Simulation summary

With DD-r2SCANH with spin-orbit coupling, we obtain for CuCd2GaTe4 (I-4) an E<sub>g</sub>^dir − E<sub>g</sub> (DD-r2SCANH) of 0.00 eV.

Calculations on Tl<sub>4</sub>GeS<sub>4</sub> (Cc) with DD-r2SCANH with spin-orbit coupling yield an E<sub>g</sub>^dir − E<sub>g</sub> (DD-r2SCANH) of 0.18 eV.

With DD-r2SCANH with spin-orbit coupling, we obtain for BiNbO<sub>4</sub> (C2/c) an E<sub>g</sub>^dir − E<sub>g</sub> (DD-r2SCANH) of 0.08 eV.

With DD-r2SCANH with spin-orbit coupling, we obtain for MoNS (P63/mmc) an E<sub>g</sub>^dir − E<sub>g</sub> (DD-r2SCANH) of 0.07 eV.